Simulation summary

We ran r²SCAN on BaCu(SeO4)2 (P-1, no. 2) and found that its shear modulus is 26.9 GPa, its Young's modulus is 68.5 GPa, its Poisson ratio is 0.27, its density is 4.88 g/cm³, its hydrostatic bulk modulus is 45.7 GPa and its universal anisotropy index is 1.4.

We ran r²SCAN on TlAlO2 (Fd-3m) and found that its shear modulus is 37.5 GPa, its Young's modulus is 101 GPa, its Poisson ratio is 0.34, its density is 6.84 g/cm³, its hydrostatic bulk modulus is 107 GPa and its universal anisotropy index is 3.5.